First-principles data

Q: What does HSE06 hybrid DFT give for S on F's site in Sb2F7 (P21/m) (site 2e at 0.34 0.25 0.62)?
A: The transition level above valence band (+3/+1) is 1.52 eV, the transition level below conduction band (+3/+1) is 3.83 eV, the transition level above valence band (+1/0) is 2.26 eV, the transition level below conduction band (+1/0) is 3.09 eV, the transition level above valence band (0/-1) is 2.42 eV and the transition level below conduction band (0/-1) is 2.93 eV.

Task: estimate the r²SCAN+rVV10 result for GeSb2Se4 (R-3m) (remark: has imaginary modes; without LO-TO splitting).
Answer: highest zone-center phonon frequency 210 cm-1

Q: What does r²SCAN+rVV10 give for C<sub>2</sub>H<sub>5</sub>LiS (P2<sub>1</sub>/c)?
A: The gap slope with pressure is 27.5 meV/GPa, the theoretical gap slope with log volume is -0.28 eV, the theoretical least direct gap slope with log volume is -1.60 eV and the hydrostatic bulk modulus is 10.1 GPa.

Q: What does r2SCAN meta-GGA give for Ag2Sc2HfS6 (P-31m)?
A: The field gradient Vzz (Ag) is -0.48 ×10²¹ V/m², the field gradient's asymmetry (Ag) is 0.22, the field gradient Vzz (Sc) is -0.024 ×10²¹ V/m², the field gradient's asymmetry (Sc) is 0.00, the quadrupole coupling size (Sc) is 0.130 MHz and the highest NQR line (Sc) is 0.028 MHz.

Task: estimate the r²SCAN+rVV10 result for a TaN(100) [Fm-3m]/BaS<sub>3</sub>(001) [P-42<sub>1</sub>m] junction.
Answer: shortest distance across 2.24 Å and interface dipole -1.98 eV

Task: estimate the HSE06 hybrid DFT result for K<sub>6</sub>OSI<sub>2</sub> (Fm-3m).
Answer: theoretical band gap 2.44 eV

Q: What does r2SCAN meta-GGA give for RbHS2O7 (P21/c)?
A: The elastic constant (C11) is 23.3 GPa, the elastic constant (C12) is 9.2 GPa, the elastic constant (C13) is 10.2 GPa, the elastic constant (C22) is 23.3 GPa, the elastic constant (C23) is 10.6 GPa and the elastic constant (C33) is 19.7 GPa.

Task: estimate the r2SCAN meta-GGA result for Si(001)/TiSi(101) heterointerface with N atoms occupying Si sites (0.84×10¹⁴ per cm²) (remark: another sort of site lies lower; an idealized interface; this method failed its lab check).
Answer: segregation energy (from the interior of Si) -1.39 eV, segregation energy (from the interior of TiSi) -0.31 eV and shift of the electron barrier (doped less clean) 0.03 eV

Q: What does r2SCAN meta-GGA give for Zr<sub>2</sub>IrGa<sub>3</sub> (R-3m)?
A: The density of states within about 0.2 eV of the Fermi level is 0.504 states/eV per atom.

Task: estimate the r²SCAN+U result for CaMn2(P2O7)2 (P1).
Answer: elastic constant (C24) -0.9 GPa, elastic constant (C25) -11.3 GPa, elastic constant (C26) -18.9 GPa, elastic constant (C34) 1.6 GPa, elastic constant (C35) -11.3 GPa and elastic constant (C36) -3.6 GPa

Task: estimate the r2SCAN meta-GGA result for Ta<sub>2</sub>FeCoSb<sub>2</sub> (P-4m2) (partner: sapphire(0001), face: (1 0 1)).
Answer: work of adhesion to sapphire(0001) by r2SCAN 1.90 J/m² and wetting ratio with sapphire(0001) by r2SCAN 0.65

Task: estimate the Boltzmann equation in r²SCAN+rVV10 result for Cu<sub>2</sub>HgSiTe<sub>3</sub>Se (Cm).
Answer: share of the lattice thermal conductivity that is tunnelling between modes in r2SCAN with dispersion forces at 300 K 4.93 %, ratio of the best direction's lattice thermal conductivity to the worst's at 300 K by the Boltzmann equation in r2SCAN 1.23, lattice thermal conductivity in its worst direction at 300 K by the Boltzmann equation in r2SCAN 1.49 W/(m K), mean width of the phonons, as a share of their frequency, in r2SCAN with dispersion forces at 300 K 3.1 % and mean lattice thermal conductivity at 300 K by the Boltzmann equation in r2SCAN 1.71 W/(m K)

Q: What does r2SCAN meta-GGA give for the (100) facet of CdAl<sub>4</sub>O<sub>7</sub> (C2/c) (a half layer of CdO termination above AlO<sub>2</sub>, from the bulk band edges)?
A: The surface electron affinity is 3.08 eV.

Task: estimate the DFT (PBEsol) result for ordered Cs$_{1.5}$Rb$_{0.5}$LiP (Pm) (-1.5% uniaxial strain parallel to [100]).
Answer: theoretical band gap 1.03 eV

Q: What does rVV10 give for TaNbO2Br4I2 (Cm) (+1.6% uniaxial strain along [001], other dimensions held)?
A: The energy relative to the unstrained cell is 0.610 meV/atom and the uniaxial stress, positive in tension is 0.418 GPa.

Task: estimate the r2SCAN meta-GGA result for BiCu2O2(PO4) (Pnma).
Answer: hole mass (along c) 4.3 m_e, hole mass (along b) 5.3 m_e and hole mass (along a) 15 m_e

Task: estimate the r2SCAN meta-GGA result for BaLa<sub>4</sub> (I4/mmm).
Answer: electrons per atom (filled shells, Ba 5p) 6.0, band centre from the Fermi level (filled shells, Ba 5p) -14.47 eV, electrons per atom (filled shells, La 5d) 2.3, band centre from the Fermi level (filled shells, La 5d) -0.96 eV, electrons per atom (filled shells, La 4f) 0.1 and band centre from the Fermi level (filled shells, La 4f) -0.72 eV

Task: estimate the HSE06 hybrid DFT result for Mg<sub>4</sub>TeSe<sub>2</sub>S (P-4m2).
Answer: theoretical least direct gap 3.01 eV

Q: What does HSE06 hybrid DFT give for H at an interstitial site (H<sub>i</sub>) in Ga<sub>3</sub>AlP<sub>4</sub> (I-42m)?
A: The transition level above valence band (+1/-1) is 1.31 eV and the transition level below conduction band (+1/-1) is 0.98 eV.

Task: estimate the r²SCAN+rVV10 with HSE06 band edges result for the 2D heterostructure CaFI/WTeS.
Answer: electron barrier from the lower sheet into the upper 2.58 eV

Q: What does r²SCAN+rVV10 give for Ba3AsS (P21/m)?
A: The elastic constant (C46) is -0.5 GPa.

Q: What does DD-PBE0 give for Rh incorporated on the Si sublattice (RhSi) in orthorhombic SiS<sub>2</sub> (Ibam) (6.25% Rh) (remark: doubtful)?
A: The theoretical widest gap near the Fermi level is 2.103 eV.

Q: What does r2SCAN meta-GGA give for Sr<sub>2</sub>Pd<sub>3</sub>CuBi<sub>4</sub> (P-4m2) (-1.6% uniaxial strain along [100]) (remark: doubtful)?
A: The energy relative to the unstrained cell is 0.223 meV/atom.

Q: What does r2SCAN meta-GGA give for Sc<sub>6</sub>TeSe<sub>2</sub>S<sub>3</sub> (C2/m)?
A: The electrons per atom (filled shells, Sc 3d) is 2.0, the band centre from the Fermi level (filled shells, Sc 3d) is -3.24 eV, the electrons per atom (filled shells, Te 5s) is 1.7, the band centre from the Fermi level (filled shells, Te 5s) is -12.72 eV, the electrons per atom (filled shells, Te 5p) is 4.7 and the band centre from the Fermi level (filled shells, Te 5p) is -4.22 eV.